VLuO3 perovskite
functional: r²SCAN+U
VBM offset between the two spin channels: 2.39 eV
fully spin-polarised energy range at the bottom of the conduction band: 0.98 eV

Ba4SrRu3O12 in P63mc
functional: r2SCAN
VBM offset between the two spin channels: 0.20 eV
fully spin-polarised energy range at the bottom of the conduction band: 0.06 eV

LaAlNpO6 in P-31c
functional: r²SCAN+U
VBM offset between the two spin channels: 0.14 eV
fully spin-polarised energy range at the bottom of the conduction band: 0.20 eV

CuC4N10H10Br2 in P-1, triclinic
functional: r²SCAN+rVV10
VBM offset between the two spin channels: 0.11 eV
fully spin-polarised energy range at the bottom of the conduction band: 2.08 eV

ZnAgCa2F8 in P-1, triclinic
functional: r2SCAN
VBM offset between the two spin channels: 0.24 eV
fully spin-polarised energy range at the bottom of the conduction band: 3.43 eV

AmNaFr2I6 in Fm-3m, cubic
functional: r²SCAN+rVV10
VBM offset between the two spin channels: 0.41 eV
fully spin-polarised energy range at the bottom of the conduction band: 2.84 eV

MnTi3Sn2P6O24 in R3, rhombohedral
functional: r²SCAN+U
VBM offset between the two spin channels: 1.13 eV
fully spin-polarised energy range at the bottom of the conduction band: 0.01 eV

PuNaFr2At6 in Fm-3m, cubic
functional: r²SCAN+rVV10
VBM offset between the two spin channels: 0.62 eV
fully spin-polarised energy range at the bottom of the conduction band: 1.63 eV

C4H6Cl2N2OV in P-1, triclinic
functional: r²SCAN+rVV10
VBM offset between the two spin channels: 1.56 eV
fully spin-polarised energy range at the bottom of the conduction band: 0.10 eV

UCsBS4 in P21/m, monoclinic
functional: r2SCAN
VBM offset between the two spin channels: 0.62 eV
fully spin-polarised energy range at the bottom of the conduction band: 0.85 eV

Fe2HgCl6 in P21/c, monoclinic
functional: r²SCAN+U+rVV10
VBM offset between the two spin channels: 0.45 eV
fully spin-polarised energy range at the bottom of the conduction band: 1.25 eV

V5TlSe8 in Cm, monoclinic
functional: r2SCAN
VBM offset between the two spin channels: 0.49 eV
fully spin-polarised energy range at the bottom of the conduction band: 0.49 eV